Computed values

Task: estimate the r2SCAN+rVV10 result for orthorhombic CsTmMnTe3 (#63).
Answer: magnitude of the Mn spin magnetic moment with spin-orbit coupling, excluding 4f moments 4.25 μ_B

Q: What does DFT-r2SCAN give for tetragonal Ra2NdCu2NbO8 (#123)?
A: The magnitude of the Cu spin magnetic moment with spin-orbit coupling, excluding 4f moments is 0.50 μ_B.